Calculated properties

When a Sb atom occupying a S lattice site in Ag2 S3 in Fdd2 is calculated with the study of a defect (r2SCAN, along one configuration coordinate), the width of the defect's emission band at half its height, at 300 K is 0.25 eV and the defect's Huang-Rhys factor is 10.9.